| Formula | Functional | Remark | Result |
|---|---|---|---|
| La0.5Bi0.5Ga0.75Sc0.25O3/CaSnO3 on La0.5Bi0.5Ga0.75Sc0.25O3(001) | a dielectric-dependent hybrid + spin-orbit coupling | - | ΔE_v (La0.5Bi0.5Ga0.75Sc0.25O3 relative to CaSnO3) 1.582 eV; computed band gap of La0.5Bi0.5Ga0.75Sc0.25O3 3.954 eV; computed band gap of CaSnO3 5.110 eV |
| LaScO3/AgTa0.25Sb0.75O3 heterojunction on KTaO3(001) | a dielectric-dependent hybrid + spin-orbit coupling | - | ΔE_v (LaScO3 relative to AgTa0.25Sb0.75O3) -0.516 eV; computed band gap of LaScO3 6.200 eV; computed band gap of AgTa0.25Sb0.75O3 1.882 eV |
| Al0.25Ga0.75N/GaN on GaN(10−10) | HSE06 + spin-orbit coupling | this method failed a lab check: barrier for holes | ΔE_v (Al0.25Ga0.75N relative to GaN) -0.158 eV |
| β-Al0.25Ga1.75O3/β-Al0.75Ga1.25O3 on β-Ga2O3(010) | a dielectric-dependent hybrid + spin-orbit coupling | this method failed a lab check: barrier for holes | ΔE_v (β-Al0.25Ga1.75O3 relative to β-Al0.75Ga1.25O3) 0.018 eV |
| InP/Hg0.4375Zn0.5Mg0.0625Se heterojunction on InP(110) | HSE06 + spin-orbit coupling | - | ΔE_v (InP relative to Hg0.4375Zn0.5Mg0.0625Se) 0.147 eV; computed band gap of InP 1.384 eV; computed band gap of Hg0.4375Zn0.5Mg0.0625Se 1.046 eV |
| Ba0.5Ca0.5SnO3/Sr0.5Pb0.5HfO3 heterojunction on Ba0.5Ca0.5SnO3(001) | a dielectric-dependent hybrid + spin-orbit coupling | - | ΔE_v (Ba0.5Ca0.5SnO3 relative to Sr0.5Pb0.5HfO3) -1.577 eV; computed band gap of Ba0.5Ca0.5SnO3 4.005 eV; computed band gap of Sr0.5Pb0.5HfO3 4.159 eV |
| Al0.375Ga0.625N/AlN on AlN(0001) | HSE06 + spin-orbit coupling | this method failed a lab check: barrier for holes | ΔE_v (Al0.375Ga0.625N relative to AlN) 0.536 eV |
| β-Al0.25Ga1.75O3/β-AlIn0.5Ga0.5O3 heterojunction on β-Al0.25Ga1.75O3(010) | a dielectric-dependent hybrid + spin-orbit coupling | this method failed a lab check: barrier for holes | ΔE_v (β-Al0.25Ga1.75O3 relative to β-AlIn0.5Ga0.5O3) 0.082 eV |
| Ge/Zn0.375Cd0.625S0.625Se0.375 heterojunction on GaAs(110) | HSE06 + spin-orbit coupling | - | ΔE_v (Ge relative to Zn0.375Cd0.625S0.625Se0.375) 1.642 eV; computed band gap of Ge 0.711 eV; computed band gap of Zn0.375Cd0.625S0.625Se0.375 2.031 eV |
| In0.0625Al0.625Ga0.3125N/GaN on ZnO(0001) | HSE06 + spin-orbit coupling | this method failed a lab check: barrier for holes | ΔE_v (In0.0625Al0.625Ga0.3125N relative to GaN) -0.381 eV |
| KTa0.5Nb0.5O3/La0.5Y0.5ScO3 heterojunction on KNbO3(001) | a dielectric-dependent hybrid + spin-orbit coupling | - | ΔE_v (KTa0.5Nb0.5O3 relative to La0.5Y0.5ScO3) 0.0602 eV; computed band gap of KTa0.5Nb0.5O3 3.28 eV; computed band gap of La0.5Y0.5ScO3 6.31 eV |
| Cd0.5625Mg0.4375S/In0.125Ga0.875As0.75Sb0.25 heterojunction on InP(110) | HSE06 + spin-orbit coupling | - | ΔE_v (Cd0.5625Mg0.4375S relative to In0.125Ga0.875As0.75Sb0.25) -2.113 eV; computed band gap of Cd0.5625Mg0.4375S 2.799 eV; computed band gap of In0.125Ga0.875As0.75Sb0.25 0.490 eV |
| Hg0.0625Mg0.9375S0.625Te0.375/In0.8125Al0.1875As on InP(110) | HSE06 + spin-orbit coupling | - | ΔE_v (Hg0.0625Mg0.9375S0.625Te0.375 relative to In0.8125Al0.1875As) -0.926 eV; computed band gap of Hg0.0625Mg0.9375S0.625Te0.375 2.583 eV; computed band gap of In0.8125Al0.1875As 0.773 eV |
| In0.5Al0.5As/Al0.5Ga0.5As0.5Sb0.5 on InP(001) | HSE06 + spin-orbit coupling | - | ΔE_v (In0.5Al0.5As relative to Al0.5Ga0.5As0.5Sb0.5) -0.456 eV; computed band gap of In0.5Al0.5As 1.43 eV; computed band gap of Al0.5Ga0.5As0.5Sb0.5 1.46 eV |
| β-Al1.5Ga0.5O3/β-AlGaO3 heterojunction on β-Al1.5Ga0.5O3(001) | a dielectric-dependent hybrid + spin-orbit coupling | this method failed a lab check: barrier for holes | ΔE_v (β-Al1.5Ga0.5O3 relative to β-AlGaO3) -0.165 eV |
| PbZr0.25Sn0.75O3/LaScO3 heterojunction on SrSnO3(001) | a dielectric-dependent hybrid + spin-orbit coupling | - | ΔE_v (PbZr0.25Sn0.75O3 relative to LaScO3) 0.436 eV; computed band gap of PbZr0.25Sn0.75O3 3.414 eV; computed band gap of LaScO3 6.173 eV |
| β-AlGaO3/β-Al1.25Ga0.75O3 heterojunction on β-AlGaO3(010) | a dielectric-dependent hybrid + spin-orbit coupling | this method failed a lab check: barrier for holes | ΔE_v (β-AlGaO3 relative to β-Al1.25Ga0.75O3) 0.0637 eV |
| Ba0.5Sr0.5HfO3/PbSnO3 heterojunction on NdScO3(001) | a dielectric-dependent hybrid + spin-orbit coupling | - | ΔE_v (Ba0.5Sr0.5HfO3 relative to PbSnO3) -0.992 eV; computed band gap of Ba0.5Sr0.5HfO3 6.031 eV; computed band gap of PbSnO3 3.064 eV |
| In0.4375Al0.3125Ga0.25P/AlAs heterojunction on GaAs(001) | HSE06 + spin-orbit coupling | - | ΔE_v (In0.4375Al0.3125Ga0.25P relative to AlAs) -0.107 eV; computed band gap of In0.4375Al0.3125Ga0.25P 2.147 eV; computed band gap of AlAs 1.971 eV |
| YInO3/Y0.5Bi0.5Ga0.75Lu0.25O3 on Y0.5Bi0.5Ga0.75Lu0.25O3(001) | a dielectric-dependent hybrid + spin-orbit coupling | - | ΔE_v (YInO3 relative to Y0.5Bi0.5Ga0.75Lu0.25O3) -0.678 eV; computed band gap of YInO3 4.90 eV; computed band gap of Y0.5Bi0.5Ga0.75Lu0.25O3 4.11 eV |
| In0.125Al0.875N/AlN heterojunction on In0.125Al0.875N(0001) | HSE06 + spin-orbit coupling | this method failed a lab check: barrier for holes | ΔE_v (In0.125Al0.875N relative to AlN) 0.071 eV |
| SrZrO3/SrHfO3 heterojunction on SrHfO3(001) | a dielectric-dependent hybrid + spin-orbit coupling | - | ΔE_v (SrZrO3 relative to SrHfO3) -0.016 eV; computed band gap of SrZrO3 5.917 eV; computed band gap of SrHfO3 6.437 eV |
| Ba0.5Pb0.5HfO3/YIn0.5Lu0.5O3 heterojunction on PbSnO3(001) | a dielectric-dependent hybrid + spin-orbit coupling | - | ΔE_v (Ba0.5Pb0.5HfO3 relative to YIn0.5Lu0.5O3) 0.101 eV; computed band gap of Ba0.5Pb0.5HfO3 4.044 eV; computed band gap of YIn0.5Lu0.5O3 5.752 eV |
| In0.0625Ga0.9375N/In0.1875Al0.4375Ga0.375N heterojunction on GaN(10−10) | HSE06 + spin-orbit coupling | this method failed a lab check: barrier for holes | ΔE_v (In0.0625Ga0.9375N relative to In0.1875Al0.4375Ga0.375N) 0.187 eV |
| K0.5Na0.5NbO3/Sr0.5Ca0.5HfO3 heterojunction on Y0.5Bi0.5Sc0.5Lu0.5O3(001) | a dielectric-dependent hybrid + spin-orbit coupling | - | ΔE_v (K0.5Na0.5NbO3 relative to Sr0.5Ca0.5HfO3) 0.657 eV; computed band gap of K0.5Na0.5NbO3 2.846 eV; computed band gap of Sr0.5Ca0.5HfO3 6.493 eV |
| KNbO3/PbSnO3 heterojunction on PbSnO3(001) | a dielectric-dependent hybrid + spin-orbit coupling | - | ΔE_v (KNbO3 relative to PbSnO3) -0.321 eV; computed band gap of KNbO3 2.748 eV; computed band gap of PbSnO3 3.003 eV |
| ZnO/Mg0.3125Cd0.125Zn0.5625O heterojunction on ZnO(0001) | HSE06 + spin-orbit coupling | this method failed a lab check: barrier for holes | ΔE_v (ZnO relative to Mg0.3125Cd0.125Zn0.5625O) 0.122 eV |
| β-Al0.25In0.25Ga1.5O3/β-Al0.5Ga1.5O3 heterojunction on β-In0.25Ga1.75O3(010) | a dielectric-dependent hybrid + spin-orbit coupling | this method failed a lab check: barrier for holes | ΔE_v (β-Al0.25In0.25Ga1.5O3 relative to β-Al0.5Ga1.5O3) -0.0805 eV |
| β-Al1.5In0.5O3/β-Al0.5In0.25Ga1.25O3 on β-Al0.5Ga1.5O3(010) | a dielectric-dependent hybrid + spin-orbit coupling | this method failed a lab check: barrier for holes | ΔE_v (β-Al1.5In0.5O3 relative to β-Al0.5In0.25Ga1.25O3) -0.378 eV |
| β-Al1.25In0.25Ga0.5O3/β-Ga2O3 heterojunction on β-Ga2O3(010) | a dielectric-dependent hybrid + spin-orbit coupling | this method failed a lab check: barrier for holes | ΔE_v (β-Al1.25In0.25Ga0.5O3 relative to β-Ga2O3) -0.127 eV |
| β-Al1.25In0.5Ga0.25O3/β-Ga2O3 heterojunction on β-Ga2O3(010) | a dielectric-dependent hybrid + spin-orbit coupling | this method failed a lab check: barrier for holes | ΔE_v (β-Al1.25In0.5Ga0.25O3 relative to β-Ga2O3) -0.121 eV |
| LaSc0.25In0.75O3/La0.5Bi0.5LuO3 heterojunction on La0.5Bi0.5LuO3(001) | a dielectric-dependent hybrid + spin-orbit coupling | - | ΔE_v (LaSc0.25In0.75O3 relative to La0.5Bi0.5LuO3) -0.650 eV; computed band gap of LaSc0.25In0.75O3 5.350 eV; computed band gap of La0.5Bi0.5LuO3 3.986 eV |